Simulation summary

We ran r2SCAN on the Ag-Zn-Ga compound Ag5ZnGa8 (I-4, tetragonal) and found that its volume is 18 Å³ per atom.
We ran r2SCAN on the NiSi2/ZnTe(110) interface and found that its interface energy is 1.14 J/m².
We ran HSE06 on SrCeCu2Si2 (P-3m1) and found that its computed least direct gap is 0.45 eV and its computed band gap with spin-orbit coupling is 0.00 eV.
We ran r2SCAN on the V-Fe-Pt compound VFe4Pt (F-43m, cubic) and found that its reflectance (450 nm) is 55 %, its reflectance (550 nm) is 59 %, its reflectance (633 nm) is 57 % and its reflectance (650 nm) is 58 %.
We ran r2SCAN on ordered ZnSnAs0.5P1.5 (C2, monoclinic) and found that its elastic constant (C11) is 126 GPa, its elastic constant (C12) is 52.2 GPa, its elastic constant (C13) is 35.1 GPa, its elastic constant (C22) is 107 GPa, its elastic constant (C23) is 52.0 GPa and its elastic constant (C33) is 125 GPa.
When silver(I) cyanate (P21/m, monoclinic) is calculated with r²SCAN+rVV10 shifted to the HSE06 gap, the refractive index at long wavelengths is 1.89, the electronic permittivity is 3.57, the refractive index at 589 nm is 1.93, the birefringence at long wavelengths is 0.449, the birefringence at 589 nm is 0.473 and the Abbe number is 34.
We ran r²SCAN with HSE06 band edges on Cu vacancy in Tb3CuSiSe7 (P63) (remark: further charges may be stable) and found that its unpaired electrons (charge 0) is 1 and its unpaired electrons (charge -1) is 0.00.
When strontium zinc sulfide (Sr2ZnS3) (Pnma, orthorhombic) (temperature: 300, mass of: Sr, mass: 137.3) is calculated with Boltzmann equation in the hybrid HSE06, with Sr's mass set to 137.3, the mean lattice thermal conductivity at 300 K by the Boltzmann equation in HSE06, with one element's mass changed is 1.60 W/(m K), the lattice thermal conductivity in its best direction at 300 K by the Boltzmann equation in HSE06, with one element's mass changed is 2.37 W/(m K), the lattice thermal conductivity in its worst direction at 300 K by the Boltzmann equation in HSE06, with one element's mass changed is 1.15 W/(m K), the ratio of the best direction's lattice thermal conductivity to the worst's at 300 K by the Boltzmann equation in HSE06, with one element's mass changed is 2.06, the mean lattice thermal conductivity with one isotope of each element at 300 K by the Boltzmann equation in HSE06, with one element's mass changed is 1.62 W/(m K) and the mean width of the phonons, as a share of their frequency, at 300 K by the Boltzmann equation in HSE06, with one element's mass changed is 2.46 %.
When a (001) slab of tantalum telluride (Ta3Te2) (I4/mmm, tetragonal) is calculated with optB86b-vdW, the work function is 3.9 eV.
When the (110) zirconium orthogermanate surface (I41/amd, tetragonal) (4.7 Å film) is calculated with HSE06, the computed band gap is 5.0 eV.
When nickel antimonide sulfide (P21/c, monoclinic) is calculated with r2SCAN, the states at the Fermi level per eV per atom of its element (Ni 3d) is 0.60, the states at the Fermi level per eV per atom of its element (Sb 5s) is 0.085, the states at the Fermi level per eV per atom of its element (Sb 5p) is 0.23 and the states at the Fermi level per eV per atom of its element (S 3p) is 0.24.
We ran r2SCAN on the Ti-Nb-Rh compound Ti6NbRh5 (Immm, orthorhombic) and found that its reflectance (450 nm) is 50 %, its reflectance (550 nm) is 61 %, its reflectance (633 nm) is 63 % and its reflectance (650 nm) is 63 %.
When barium copper hafnium sulfide (Ba2Cu2HfS5) (C2/m, monoclinic) (at 300 K) is calculated with r2SCAN, the lattice thermal conductivity within one 100 nm grain (a) is 1.1 W/(m K), the lattice thermal conductivity within one 100 nm grain (b) is 2.5 W/(m K) and the lattice thermal conductivity within one 100 nm grain (c) is 0.98 W/(m K).
When CuLaBaTeS2 (Cmcm, orthorhombic) is calculated with HSE06 + spin-orbit coupling, the undoped conductivity over relaxation time (900 K) is 0.00031 ×10¹⁸ per Ω m s.
We ran r2SCAN on strontium platinum zinc germanide (Sr2PtZn3Ge4) (P-4m2, tetragonal) and found that its computed band gap with spin-orbit coupling is 0.00 eV.
We ran HSE06+D3(BJ) on C4H4GaI3N2 (P-1, triclinic) (at 4 GPa) and found that its computed smallest direct gap is 3.115 eV.
When cubic GeTe(100) grown on hexagonal Al5C3N(0001) is calculated with r²SCAN+rVV10 with HSE06 band edges, the valence offset (film less substrate) is 1.03 eV and the conduction offset (film less substrate) is -0.99 eV.
When a (101) slab of copper tin iridium sulfide (CuSnIrS4) (Imma, orthorhombic) (terminated by Sn over Cu) is calculated with r2SCAN, the work function is 4.2 eV.
We ran a dielectric-dependent hybrid + spin-orbit coupling on the interface of CaSnO3 with Ag0.5K0.5TaO3, strained to CaSnO3 (001) (remark: this method failed a lab check: barrier for electrons) and found that its electron barrier from the first layer into the second is -0.515 eV.
We ran HSE06 on Mn4Al4SiGe3 (I4mm) (remark: doubtful) and found that its energy of mixing from MnAlGe and MnAlSi in the P4/nmm structure is 3.212 meV/atom.
We ran r²SCAN+rVV10 on Ac2SiI2 (R-3m) (at 600 K) and found that its median speed (heat carriers along the best direction) is 1.2 km/s and its median lifetime (heat carriers along the best direction) is 11 ps.
We ran r2SCAN on a-Si-B-O-N (cation ratio Si:B = 63:37, N/(N+O) = 0.27) (remark: a learned potential made the glass) and found that its static dielectric constant is 4.35.
When laurionite (lead chloride hydroxide) is calculated with r2SCAN, the mean on site force constant (Pb) is 94 N/m, the mean on site force constant (O) is 346 N/m, the mean on site force constant (H) is 277 N/m and the mean on site force constant (Cl) is 30 N/m.
When Ta3NbC (C2/m) is calculated with r2SCAN, the interband ε2 (0.5 eV) is 46, the interband ε2 (0.75 eV) is 34, the interband ε2 (1 eV) is 33, the interband ε2 (1.25 eV) is 33, the interband ε2 (1.5 eV) is 30 and the interband ε2 (2 eV) is 22.
When In5AlP6 (Pm) (on the lattice of In5AlAs6) is calculated with HSE06, the computed smallest direct gap is 1.095 eV.
When NiPt(NH3)4(C2O4)2·4H2O (I222, orthorhombic) is calculated with HSE06, the computed band gap is 4.6 eV.
We ran r2SCAN on RbSm3F10 (Fm-3m) (at 600 K) and found that its cubic forces at classical thermal displacements percent of harmonic is 27, its four phonon percent of heat carrying phonons scattering is 19 and its tunnelling percent of conductivity is 32.
When LiSb3O4Br2 (Amm2, orthorhombic) is calculated with r2SCAN, the gap slope with pressure is -26.5 meV/GPa, the computed gap slope with log volume is 1.24 eV, the computed least direct gap slope with log volume is -1.43 eV and the hydrostatic bulk modulus is 46.8 GPa.
We ran r2SCAN on the (20-1) surface of Bi6ZnO8(SO4)2 (C2) (ending in Bi over Bi and O, from the bulk band edges) and found that its surface electron affinity is 1.1 eV.
When La2Ni2Te (P-6m2) is calculated with r²SCAN+rVV10, the resistivity times mean free path along worst axis is 58.5 ×10⁻¹⁶ Ω m².
We ran r2SCAN on the Y-Mg compound YMg15 (P-6m2, hexagonal) and found that its interband ε2 (3 eV) is 4.6 and its interband ε2 (5 eV) is 1.0.
We ran r2SCAN on the Sc-Hf-Rh compound Sc2HfRh (P4/mmm, tetragonal) and found that its mean Bader basin volume (Sc) is 11.8 Å³, its mean Bader basin volume (Hf) is 30.0 Å³ and its mean Bader basin volume (Rh) is 25.9 Å³.